When AgAl2CuS4 (I-42m) is calculated with DFT (r2SCAN), the high-frequency relative permittivity is 5.64, the phonon contribution to the static permittivity is 2.13, the n is 2.38, the optical birefringence is 0.095, the sub-bandgap reflectance is 0.166 and the electronic polarizability volume is 22.9 Å³ per formula unit.

When Ta2Ni9Ga (P4/mmm) is calculated with DFT (r2SCAN), the magnitude of e²qQ/h at the Ga site is 0.712 MHz and the maximum gallium nuclear quadrupole resonance (NQR) frequency is 0.356 MHz.

We ran r²SCAN+rVV10 on AgMg3O12P2PdV (C2/c) and found that its computed band gap is 1.76 eV.

When the Au (111)/FeB-structured TiB (101) interface is calculated with r²SCAN+rVV10, the separation between the metal and substrate slabs is 1.87 angstrom.

We ran hybrid DFT (HSE06) on the point defect H_i⁰ in P3Ti5 (P63/mcm) (in the phosphorus-rich limit, using a cell of 32 atoms) (remark: doubtful: it includes the strain energy of another functional's geometry) and found that its energy of formation is -0.37 eV.

We ran MN15 on AgAuSiTe4Zn (I-4) and found that its computed lowest direct band-gap energy E_dir is 1.717 eV.

When the (10-10) surface plane of AlCo3Zr2 (P63/mmc) (13.1 Å thin film) is calculated with hybrid DFT (HSE06) (remark: doubtful: it includes the strain energy of another functional's geometry), the specific surface energy is 2.43 J/m^2.

When Hg3S2Te (Cc) (P1-ordered) is calculated with DFT (PBEsol) (remark: doubtful: it relaxed to a cell whose proportions differ from the given one's by over 8%), the atomic volume is 28.3 A^3/atom.

We ran DFT (r2SCAN) on HfRuIrGa (F-43m) and found that its closest Hf–Ir contact distance is 2.71 angstrom, its closest Hf–Ru contact distance is 2.71 angstrom and its closest Ru–Ga contact distance is 2.71 angstrom.

We ran r²SCAN+rVV10 on BiRb2Se4Y (P2/m) and found that its rubidium 4p occupation number per atom is 6.0, its mean energy of the filled rubidium 4p states measured from the valence band edge is -10.59 eV, its yttrium 4d occupation number per atom is 1.7, its bismuth 6s occupation number per atom is 2.0, its mean energy of the filled bismuth 6s states measured from the valence band edge is -9.74 eV and its bismuth 6p occupation number per atom is 2.2.

We ran r²SCAN+rVV10 on GeSe3Si (C2/m) (calculated at 600 K) and found that its median speed of the phonons responsible for heat conduction along the easiest heat-flow direction is 2.2 km s⁻¹ and its median lifetime of heat-carrying phonons along the direction of highest thermal conductivity is 3.7 ps.

We ran DFT (PBEsol) on Ca2CoBiO6 (C2/m) and found that its atomic volume is 11.9 A^3/atom.

When Ag4AlSn (P4/mmm) is calculated with DFT (r2SCAN), the density of states at the Fermi energy including spin-orbit interaction is 0.21 per eV per atom.

We ran DFT (r2SCAN) on CrCu2Pd2 (C2/m) and found that its net magnetization is 0.00 μ_B/atom.

We ran r²SCAN+U on åkermanite-type Ba2CoGe2O7 and found that its relative change in cell parameter a (%) for a relative volume change of 1% is 0.31 and its Δc/c (%) per 1% ΔV/V is 0.37.

When BiMgSbSr2 (Cmc21) (calculated at 600 K) is calculated with r²SCAN+rVV10, the lattice component of thermal conductivity (κl) is 0.92 W m-1 K-1, the lattice thermal conductivity κ_pure of isotopically pure material is 0.92 W m-1 K-1, the lattice thermal conductivity at a crystallite size of 100 nm is 0.74 W m-1 K-1, the lattice contribution to the thermal diffusivity is 0.77 mm²/s, the isochoric heat capacity Cv is 1.19 MJ/(m³ K) and the heat-capacity-weighted mean anharmonic linewidth relative to frequency (%) is 3.7.